DFT results

r2SCAN+U gives RaV4O10 (space group P-1) a conventional cell volume of 413.4 Å³ and a number of formula units Z of 2.